Computed values

Within HSE06 hybrid DFT, Sn3Ge6Si (space group R3m) is found to have a unit cell volume (hexagonal axes) of 782.7 Å³ and a number of atoms in the cell of 30. the sodium zinc antimonide NaZn$_{4}$Sb$_{2}$ (space group No. 166) was studied in DFT (PBE), where its unit cell volume (hexagonal axes, 21 atoms) equals 481.8 Å³ and its volume per atom equals 22.94 Å³. strontium hafnium oxide (space group No. 62) was studied in BEEF-vdW, where its unit cell volume (Z = 4) equals 281.2 Å³ and its volume per atom equals 14.06 Å³. Fe$_{2}$RhNiMg$_{4}$Sb$_{4}$ (space group No. 23) was studied in DFT (PBEsol), where its unit cell volume (24 atoms) equals 444.2 Å³.